[MACE-MPA-0 (machine-learned potential)] orthorhombic CrTiCN in Pmmm, no. 47: volume of the conventional unit cell (Z = 1) = 35.76 Å³
[DFT (PBEsol)] rhombohedral KNbO3 in R-3, no. 148: volume of the conventional unit cell (hexagonal axes) = 450.7 Å³, number of formula units Z = 6, volume per atom = 15.02 Å³
[r2SCAN+U] rhombohedral FeF3 in R32, no. 155: volume of the conventional unit cell (hexagonal axes) = 870.6 Å³, number of atoms in the cell = 60
[DFT (PBE)] tetragonal ordered Ca0.5Sr0.5TiO3 in P4mm, no. 99: volume of the conventional unit cell = 121.8 Å³, number of atoms in the cell = 10, volume per atom = 12.18 Å³
[r2SCAN meta-GGA] monoclinic CaTiV2O8 in P21/m, no. 11: volume of the conventional unit cell = 305.8 Å³, number of atoms in the cell = 24
[vdW-DF-cx] full-Heusler Co2MnSn: volume of the conventional unit cell (16 atoms) = 206.9 Å³
[r2SCAN+rVV10] tetragonal TaV2O6 in P42/mnm, no. 136: volume of the conventional unit cell (Z = 2) = 188.3 Å³
[N12] hexagonal Nb3C2P in P63/mmc, no. 194: volume of the conventional unit cell (12 atoms) = 146.3 Å³, volume per atom = 12.19 Å³
[MACE-MPA-0 (machine-learned potential)] orthorhombic YNiIn2 in Cmcm, no. 63: volume of the conventional unit cell = 335.4 Å³, number of formula units Z = 4
[r2SCAN+U] K2MnP4O12 in Cc: volume of the conventional unit cell = 1073 Å³, number of formula units Z = 4
[r2SCAN+rVV10] monoclinic ordered Ta0.5Nb0.5TeI in Cm, no. 8: volume of the conventional unit cell = 348.4 Å³, number of atoms in the cell = 12
[r2SCAN+rVV10] orthorhombic Cs2SnAs2 in Ibam, no. 72: volume of the conventional unit cell (Z = 4) = 785.4 Å³
[r2SCAN meta-GGA] Mg2HfTa3N6 in P63/mcm: volume of the conventional unit cell = 251.5 Å³, number of atoms in the cell = 24
[r2SCAN meta-GGA] orthorhombic RbBe3ZnPAs2 in Pmm2, no. 25: volume of the conventional unit cell = 148.1 Å³, number of atoms in the cell = 8
[r2SCAN meta-GGA] NiIr2 in Immm: volume of the conventional unit cell = 78.24 Å³, number of atoms in the cell = 6
[PET-OMat-S (machine-learned potential)] orthorhombic CrGe2Se2S in Immm, no. 71: volume of the conventional unit cell (Z = 2) = 248.5 Å³
[HISS+SOC] orthorhombic SrCaCdAsP in Cmc21, no. 36: volume of the conventional unit cell (Z = 4) = 514.0 Å³
[DFT (PBEsol)] orthorhombic SmRh2Si2 in Fmmm, no. 69: volume of the conventional unit cell (Z = 4) = 330.8 Å³
[DFT (PBEsol)] orthorhombic ordered Ga0.5Al0.5Sb in Pmc21, no. 26: volume of the conventional unit cell = 231.5 Å³, number of atoms in the cell = 8
[PBE0] triclinic RbAlW2O8 in P-1, no. 2: volume of the conventional unit cell (Z = 1) = 177.4 Å³
[HSE06+D3(BJ)] monoclinic Y3AlHf2N4 in Cm, no. 8: volume of the conventional unit cell (Z = 2) = 297.2 Å³, volume per atom = 14.86 Å³
[r2SCAN+rVV10] cubic Sc3Ni6Ge2 in Im-3m, no. 229: volume of the conventional unit cell = 609.4 Å³, number of formula units Z = 4, volume per atom = 13.85 Å³
[HSE06 hybrid DFT] Sn3P4 in P-43m: volume of the conventional unit cell (7 atoms) = 174.7 Å³
[MACE-MPA-0 (machine-learned potential)] orthorhombic Y2PdSn in Amm2, no. 38: volume of the conventional unit cell (8 atoms) = 203.7 Å³, volume per atom = 25.46 Å³